Computed values

* monoclinic Yb2RuOsO6 [C2/m, No. 12]: DFT-r2SCAN energy above hull 174 meV/atom, cohesive energy 5.66 eV/atom, states at Fermi level 0.76 per eV per atom, unenhanced Sommerfeld coefficient 18.0 mJ/(mol K²), density 10.44 g/cm³, formation energy with spin-orbit coupling -2.129 eV/atom
* tetragonal Ca2ScAu2 [P4/mbm, No. 127]: DFT-r2SCAN energy above hull 86 meV/atom, cohesive energy 3.68 eV/atom, states at Fermi level 0.69 per eV per atom, unenhanced Sommerfeld coefficient 8.15 mJ/(mol K²), density 6.93 g/cm³, formation energy with spin-orbit coupling -0.692 eV/atom
* orthorhombic YMg2Pt2 [Cmc2_1, No. 36]: DFT-r2SCAN energy above hull 71 meV/atom, cohesive energy 4.69 eV/atom, states at Fermi level 0.43 per eV per atom, unenhanced Sommerfeld coefficient 5.10 mJ/(mol K²), density 8.69 g/cm³, formation energy with spin-orbit coupling -0.884 eV/atom
* monoclinic Sr2Ag(BO3)2 [C2/m, No. 12]: DFT-r2SCAN isochoric heat capacity (50 K) 43 J/(mol K), isochoric heat capacity (100 K) 100 J/(mol K), isochoric heat capacity (200 K) 160 J/(mol K), isochoric heat capacity (298 K) 192 J/(mol K), isochoric heat capacity (600 K) 240 J/(mol K), isochoric heat capacity (1000 K) 260 J/(mol K)
* La2FeIn8 [P4/mmm]: DFT-r2SCAN energy above hull 30 meV/atom, cohesive energy 3.29 eV/atom, states at Fermi level 0.34 per eV per atom, unenhanced Sommerfeld coefficient 8.8 mJ/(mol K²), density 7.45 g/cm³
* (100) tetragonal ScRhAu2 surface [I-4m2, No. 119], d_slab = 4.0 Å: PBEsol+DMFT electronic heat capacity coefficient γ 3.800 mJ/(mol K²)
* orthorhombic HfPtGe [Pnma, No. 62]: DFT-r2SCAN energy above hull 108 meV/atom, cohesive energy 6.27 eV/atom, states at Fermi level 0.05 per eV per atom, unenhanced Sommerfeld coefficient 0.36 mJ/(mol K²), density 14.71 g/cm³, formation energy with spin-orbit coupling -0.946 eV/atom
* Ca5AgIn4 [P4/mmm]: DFT-r2SCAN energy above hull 15 meV/atom, cohesive energy 2.80 eV/atom, states at Fermi level 0.48 per eV per atom, unenhanced Sommerfeld coefficient 11.2 mJ/(mol K²), density 4.61 g/cm³
* cubic Sc2NiAg [Fm-3m, No. 225]: DFT-r2SCAN energy above hull 58 meV/atom, cohesive energy 4.20 eV/atom, states at Fermi level 0.74 per eV per atom, unenhanced Sommerfeld coefficient 6.96 mJ/(mol K²), density 5.99 g/cm³
* orthorhombic Rh2TaGe [Cmcm, No. 63]: DFT-r2SCAN energy above hull 69 meV/atom, cohesive energy 6.23 eV/atom, states at Fermi level 0.33 per eV per atom, unenhanced Sommerfeld coefficient 3.08 mJ/(mol K²), density 12.55 g/cm³, formation energy with spin-orbit coupling -0.548 eV/atom
* NbRh4Zn3 [P4/mmm]: DFT-r2SCAN energy above hull 0.0 meV/atom, cohesive energy 4.67 eV/atom, states at Fermi level 0.24 per eV per atom, unenhanced Sommerfeld coefficient 4.64 mJ/(mol K²), density 10.47 g/cm³
* orthorhombic Pd5CuZn2 [Pbam, No. 55]: DFT-r2SCAN energy above hull 32 meV/atom, cohesive energy 3.78 eV/atom, states at Fermi level 0.40 per eV per atom, unenhanced Sommerfeld coefficient 7.52 mJ/(mol K²), density 10.71 g/cm³
* monoclinic Zn2Sn2As3N [C2, No. 5]: DFT-r2SCAN vibrational entropy (50 K) 31.2 J/(mol K), vibrational entropy (100 K) 91.2 J/(mol K), vibrational entropy (200 K) 190.4 J/(mol K), vibrational entropy (298 K) 260.0 J/(mol K), vibrational entropy (600 K) 392.0 J/(mol K), vibrational entropy (1000 K) 492.8 J/(mol K)
* monoclinic C6H10S [C2/c, No. 15]: r2SCAN+rVV10 vibrational entropy (50 K) 29 J/(mol K), vibrational entropy (100 K) 71 J/(mol K), vibrational entropy (200 K) 138 J/(mol K), vibrational entropy (298 K) 190 J/(mol K), vibrational entropy (600 K) 328 J/(mol K), vibrational entropy (1000 K) 473 J/(mol K)
* (100) tetragonal RhPtNi2 surface [I-4m2, No. 119], d_slab = 7.3 Å: PBEsol+DMFT electronic heat capacity coefficient γ 36.664 mJ/(mol K²)
* Mn5Rh [Cmmm]: DFT-r2SCAN energy above hull 22 meV/atom, cohesive energy 3.80 eV/atom, states at Fermi level 0.52 per eV per atom, unenhanced Sommerfeld coefficient 7.38 mJ/(mol K²), density 7.39 g/cm³